formula & space group & method & result \\
\hline
AlNi$_2$As & Pmn2$_1$ & DFT (LDA) & unit cell volume (Z = 2) 101.1 Å³ \\
Ga$_2$MgGeN$_4$ & I-42m & DFT (r2SCAN) & volume of the unit cell 184.5 Å³; number of formula units Z 2 \\